Calculated properties

DFT-PBEsol predicts that orthorhombic Ba₃I₂Si (Immm) has a unit-cell volume (12 atoms) of 494.4 Å³.
DFT-PBE gives 1T-vanadium(IV) selenide (P3̄m1) a unit-cell volume (Z = 1) of 68.22 Å³.